When HfTi2Ni3PdAs4 (space group Pm) is calculated with r²SCAN, the energy above hull is 37 meV/atom, the cohesive energy is 4.86 eV/atom, the states at Fermi level is 0.15 per eV per atom, the unenhanced Sommerfeld coefficient is 3.8 mJ/(mol K²), the density is 8.35 g/cm³ and the formation energy with spin-orbit coupling is -0.748 eV/atom.
We ran r²SCAN on cubic Cu$_{6}$FeGeSe$_{8}$ (space group F$\bar{4}$3m) and found that its energy above hull is 18 meV/atom, its cohesive energy is 3.54 eV/atom, its states at Fermi level is 0.65 per eV per atom, its unenhanced Sommerfeld coefficient is 24.5 mJ/(mol K²) and its density is 5.68 g/cm³.
We ran r²SCAN on orthorhombic Sc$_{4}$Cu$_{3}$Zn (space group Pmmm) and found that its energy above hull is 5 meV/atom, its cohesive energy is 3.96 eV/atom, its states at Fermi level is 0.66 per eV per atom, its unenhanced Sommerfeld coefficient is 12.40 mJ/(mol K²) and its density is 5.22 g/cm³.
We ran r²SCAN on orthorhombic La$_{4}$Mg$_{5}$Ge$_{6}$ (space group Cmc2$_{1}$) and found that its energy above hull is 0.0 meV/atom, its cohesive energy is 3.92 eV/atom, its states at Fermi level is 0.08 per eV per atom, its unenhanced Sommerfeld coefficient is 3.0 mJ/(mol K²) and its density is 4.99 g/cm³.
When orthorhombic TaW$_{2}$Mo (space group Immm) is calculated with r²SCAN, the energy above hull is 6 meV/atom, the cohesive energy is 7.50 eV/atom, the states at Fermi level is 0.38 per eV per atom, the unenhanced Sommerfeld coefficient is 3.60 mJ/(mol K²), the density is 16.46 g/cm³ and the formation energy with spin-orbit coupling is -0.119 eV/atom.
We ran r²SCAN on orthorhombic Y$_{3}$RhSn$_{2}$ (space group Pnma) and found that its energy above hull is 0.0 meV/atom, its cohesive energy is 4.96 eV/atom, its states at Fermi level is 0.40 per eV per atom, its unenhanced Sommerfeld coefficient is 5.64 mJ/(mol K²), its density is 6.43 g/cm³ and its formation energy with spin-orbit coupling is -0.906 eV/atom.
We ran r²SCAN on BaPdSn4 (space group Cmcm) and found that its energy above hull is 86 meV/atom, its cohesive energy is 3.67 eV/atom, its states at Fermi level is 0.47 per eV per atom, its unenhanced Sommerfeld coefficient is 6.66 mJ/(mol K²), its density is 7.40 g/cm³ and its formation energy with spin-orbit coupling is -0.474 eV/atom.
We ran r²SCAN on tetragonal NbPd$_{12}$Sn$_{3}$ (space group P4/mmm) and found that its energy above hull is 1 meV/atom, its cohesive energy is 4.57 eV/atom, its states at Fermi level is 0.19 per eV per atom, its unenhanced Sommerfeld coefficient is 7.0 mJ/(mol K²), its density is 11.32 g/cm³ and its formation energy with spin-orbit coupling is -0.481 eV/atom.
When monoclinic Fe$_{4}$Co (space group C2/m) is calculated with r²SCAN, the energy above hull is 26 meV/atom, the cohesive energy is 4.76 eV/atom, the states at Fermi level is 0.44 per eV per atom, the unenhanced Sommerfeld coefficient is 5.15 mJ/(mol K²) and the density is 8.14 g/cm³.
When trigonal HfTi$_{3}$Bi$_{2}$As$_{2}$ (space group P3m1) is calculated with r²SCAN, the energy above hull is 36 meV/atom, the cohesive energy is 4.53 eV/atom, the states at Fermi level is 0.36 per eV per atom, the unenhanced Sommerfeld coefficient is 6.80 mJ/(mol K²), the density is 8.99 g/cm³ and the formation energy with spin-orbit coupling is -0.681 eV/atom.
When orthorhombic Mg$_{3}$Pt$_{5}$ (space group Pbam) is calculated with r²SCAN, the energy above hull is 16 meV/atom, the cohesive energy is 4.94 eV/atom, the states at Fermi level is 0.48 per eV per atom, the unenhanced Sommerfeld coefficient is 9.12 mJ/(mol K²), the density is 14.17 g/cm³ and the formation energy with spin-orbit coupling is -0.718 eV/atom.
When tetragonal Ag$_{2}$HgGeTe$_{4}$ (space group I$\bar{4}$2m) is calculated with r²SCAN+rVV10, the energy above hull is 12 meV/atom, the cohesive energy is 2.73 eV/atom, the states at Fermi level is 0.016 per eV per atom, the unenhanced Sommerfeld coefficient is 0.32 mJ/(mol K²), the density is 6.56 g/cm³ and the formation energy with spin-orbit coupling is -0.085 eV/atom.
When tetragonal WMn$_{3}$Ni$_{12}$ (space group P4/mmm) is calculated with r²SCAN, the energy above hull is 14 meV/atom, the cohesive energy is 4.75 eV/atom, the states at Fermi level is 0.56 per eV per atom, the unenhanced Sommerfeld coefficient is 21.0 mJ/(mol K²), the density is 9.65 g/cm³ and the formation energy with spin-orbit coupling is -0.153 eV/atom.
When monoclinic Y$_{3}$Cr$_{2}$N$_{6}$ (space group C2/m) is calculated with r²SCAN, the energy above hull is 140 meV/atom, the cohesive energy is 5.61 eV/atom, the states at Fermi level is 0.45 per eV per atom, the unenhanced Sommerfeld coefficient is 11.7 mJ/(mol K²) and the density is 5.73 g/cm³.
In the lab, Ag (Fm-3m) shows a cohesive energy of 2.95 eV per atom (0 K), a Sommerfeld coefficient of 0.669 mJ/(mol K²) (low-temperature linear term, rough value) and a density of 10.5 g/cm³ (cubic close-packed). When silver (Ag) is calculated with r²SCAN, the energy above hull is 0.0 meV/atom, the cohesive energy is 2.87 eV/atom, the states at Fermi level is 0.26 per eV per atom, the unenhanced Sommerfeld coefficient is 0.61 mJ/(mol K²) and the density is 10.36 g/cm³.
When Ag3InBr8 (space group C2/m) is calculated with r²SCAN+rVV10, the energy above hull is 17 meV/atom, the cohesive energy is 2.55 eV/atom, the states at Fermi level is 0.58 per eV per atom, the unenhanced Sommerfeld coefficient is 16.4 mJ/(mol K²) and the density is 5.37 g/cm³.
When rhombohedral BaCo$_{6}$S$_{8}$ (space group R$\bar{3}$) is calculated with r²SCAN, the energy above hull is 132 meV/atom, the cohesive energy is 4.25 eV/atom, the states at Fermi level is 0.50 per eV per atom, the unenhanced Sommerfeld coefficient is 17.5 mJ/(mol K²) and the density is 4.89 g/cm³.
When tetragonal TiMnCo$_{2}$Ir$_{2}$In$_{2}$ (space group P$\bar{4}$m2) is calculated with r²SCAN, the energy above hull is 76 meV/atom, the cohesive energy is 4.90 eV/atom, the states at Fermi level is 0.33 per eV per atom, the unenhanced Sommerfeld coefficient is 6.16 mJ/(mol K²), the density is 11.66 g/cm³ and the formation energy with spin-orbit coupling is -0.343 eV/atom.
When tetragonal Ta$_{4}$WMo$_{5}$ (space group P4/mmm) is calculated with r²SCAN, the energy above hull is 13 meV/atom, the cohesive energy is 6.97 eV/atom, the states at Fermi level is 0.47 per eV per atom, the unenhanced Sommerfeld coefficient is 11.0 mJ/(mol K²), the density is 14 g/cm³ and the formation energy with spin-orbit coupling is -0.184 eV/atom.
We ran r²SCAN+U on cubic Sr$_{2}$FeZrO$_{6}$ (space group Fm$\bar{3}$m) and found that its energy above hull is 53 meV/atom, its states at Fermi level is 0.13 per eV per atom, its unenhanced Sommerfeld coefficient is 3.1 mJ/(mol K²) and its density is 5.45 g/cm³.
We ran r²SCAN on monoclinic YbGe(PO$_{4}$)$_{2}$ (space group C2/c) and found that its energy above hull is 80 meV/atom, its cohesive energy is 5.44 eV/atom, its states at Fermi level is 0.17 per eV per atom, its unenhanced Sommerfeld coefficient is 4.7 mJ/(mol K²), its density is 5.17 g/cm³ and its formation energy with spin-orbit coupling is -2.478 eV/atom.
We ran r²SCAN on ScHf3Mo8 (space group R3m) and found that its energy above hull is 3 meV/atom, its cohesive energy is 5.80 eV/atom, its states at Fermi level is 0.54 per eV per atom, its unenhanced Sommerfeld coefficient is 15.4 mJ/(mol K²), its density is 10.41 g/cm³ and its formation energy with spin-orbit coupling is -0.122 eV/atom.
We ran r²SCAN on orthorhombic Sc$_{2}$NiGa$_{2}$ (space group Amm2) and found that its energy above hull is 55 meV/atom, its cohesive energy is 4.31 eV/atom, its states at Fermi level is 0.58 per eV per atom, its unenhanced Sommerfeld coefficient is 6.80 mJ/(mol K²) and its density is 5.61 g/cm³.
When tetragonal PaPu$_{4}$O$_{10}$ (space group I4/m) is calculated with r²SCAN, the energy above hull is 0.0 meV/atom, the cohesive energy is 6.90 eV/atom, the states at Fermi level is 0.50 per eV per atom, the unenhanced Sommerfeld coefficient is 17.7 mJ/(mol K²), the density is 11.42 g/cm³ and the formation energy with spin-orbit coupling is -3.742 eV/atom.